crystal & space group & theory & volume of the conventional unit cell (16 atoms) [Å³] & volume per atom [Å³] \\
\hline
CdAu$_2$SiTe$_4$ & I$\bar{4}$ & PET-OMat-S (machine-learned potential) & 509.3 & 31.83 \\